First-principles data

Ca3C3S (Cm, no. 8)
functional: r²SCAN
elastic constant C46: 11.9 GPa

SnGeSe2 (Pmn21, no. 31)
functional: r2SCAN+rVV10
elastic constant C44: 21.6 GPa
elastic constant C55: 36.1 GPa
elastic constant C66: 18.1 GPa